First-principles data

We ran DFT-r2SCAN on monoclinic C10H24BrN2NaO5 in C2 and found that its refractive index for light polarized at θ = 52° from z and φ = 180° from x is 1.558, its refractive index for light polarized at θ = 38° from z and φ = 0° from x is 1.592 and its refractive index for light polarized along the b axis is 1.599.